Ba4O3 [R-3m]
functional: optB86b-vdW
conventional cell volume (hexagonal axes): 536.8 Å³
number of formula units Z: 3
volume per atom: 25.56 Å³

Cu2ZnSiTe4 [I-42m]
functional: DFT (LDA)
conventional cell volume: 401.1 Å³
number of atoms in the cell: 16
volume per atom: 25.07 Å³

NaZnP [P-6m2]
functional: SCAN
conventional cell volume (3 atoms): 61.29 Å³

Hf3TiNb2N6 [C2/m]
functional: DFT-r2SCAN
conventional cell volume (24 atoms): 263.5 Å³
volume per atom: 10.98 Å³

TaSnSe4 [P2/m]
functional: vdW-DF-C09
conventional cell volume: 147.5 Å³
number of atoms in the cell: 6
volume per atom: 24.58 Å³

Na2TiO3 [C2/c]
functional: DFT-HSE06
conventional cell volume: 321.6 Å³
number of atoms in the cell: 24

SiAsS [P-1]
functional: PET-MAD-S 1.6+D3(BJ) (machine-learned potential)
conventional cell volume: 138.6 Å³
number of formula units Z: 2
volume per atom: 23.09 Å³

Ni8Si [I4/mmm]
functional: DFT-PBEsol
conventional cell volume (Z = 2): 186.3 Å³
volume per atom: 10.35 Å³